Calculated properties

When K3Ca2PaS6 (space group C2/m, monoclinic) is calculated with r2SCAN+rVV10, the energy above the convex hull is 0.0 meV atom⁻¹, the energy of cohesion is 4.73 eV per atom, the D_calc is 3.29 g cm⁻³ and the formation enthalpy with spin-orbit coupling is -2.028 eV per atom.
We ran r2SCAN with HSE06 band edges on Cd vacancy in Cd2GeP4 (space group Pnma) (in the growth that favours it most) (remark: further charges may be stable) and found that its formation energy ΔEf with the Fermi level at the center of the bandgap is 0.89 eV.
We ran r2SCAN+rVV10 on Fm-3m NaF(100) on I4/mmm Ba2SnO4(001) and found that its work of interfacial separation is 0.415 J m⁻², its shortest nearest-neighbour distance across the interface is 2.37 Å and its interfacial dipole is 0.0749 eV.
We ran r2SCAN+rVV10 on CsNaHgTe2 (space group I-4m2, tetragonal) and found that its E_form is -0.87 eV per atom.